Simulation summary

At the DFT (LDA) level, orthorhombic HgRh2Mg2 (Cmcm, No. 63) shows a conventional cell volume (Z = 4) of 307.0 Å³ and a volume per atom of 15.35 Å³.
According to PBEsol+D3, trigonal AlInN2 (P3m1, No. 156) has a unit cell volume (4 atoms) of 51.00 Å³ and a volume per atom of 12.75 Å³.